DFT results

Task: estimate the DFT (r2SCAN) result for Ag3 Ca2 Pd1 [#8].
Answer: interband ε2 (0.5 eV) 57, interband ε2 (0.75 eV) 27, interband ε2 (1 eV) 20, interband ε2 (1.25 eV) 18, interband ε2 (1.5 eV) 19 and interband ε2 (2 eV) 13

Q: What does r²SCAN+rVV10 give for amorphous Ag$_{5}$As$_{21}$In$_{17}$Se$_{57}$ (remark: a learned potential made the glass)?
A: The harmonic heat capacity (100 K) is 0.213 J/(g K), the harmonic heat capacity (150 K) is 0.249 J/(g K), the harmonic heat capacity (200 K) is 0.266 J/(g K), the harmonic heat capacity (250 K) is 0.274 J/(g K), the harmonic heat capacity (300 K) is 0.279 J/(g K) and the harmonic heat capacity (400 K) is 0.284 J/(g K).

Q: What does r²SCAN+D3(BJ) give for 2H-NbSe$_{2}$ (+1.5% [1-100] uniaxial strain)?
A: The density of states within about 0.2 eV of the Fermi level is 0.938 states/eV per atom, the energy relative to the unstrained cell is 1.984 meV/atom and the uniaxial stress, positive in tension is 1.935 GPa.

Q: What does r²SCAN+rVV10 give for Cl5 K2 Li1 Sr1 [#36]?
A: The electron density of states mass is 1.3 m_e, the effective density of conduction states at 300 K is 3.8e+19 per cm³, the distance to the next conduction band is 0.05 eV, the hole mass is 5.6 m_e, the hole density of states mass is 6.0 m_e and the effective density of valence states at 300 K is 3.7e+20 per cm³.

Task: estimate the hybrid DFT (HSE06) result for Ag1 P2 S6 Y1 [#163].
Answer: theoretical least direct gap 3.21 eV and theoretical band gap with spin-orbit coupling 3.12 eV

Task: estimate the DFT (r2SCAN) result for CsZn2(BO3)Cl2 [R32].
Answer: refractive indices for light polarised (across c) 1.555 and refractive indices for light polarised (along c) 1.558

Q: What does DFT (r2SCAN) give for Ba1 P3 Pd5 [#63]?
A: The absorption of a small sphere in water (400 to 700 nm) is 22 μm²/μm³ and the absorption of a small sphere in water (700 to 1350 nm) is 6.2 μm²/μm³.

Task: estimate the DFT (r2SCAN) result for HfTa2Co9 [R-3m].
Answer: resistivity times mean free path along worst axis 16.1 ×10⁻¹⁶ Ω m² and spin polarisation of current 27 %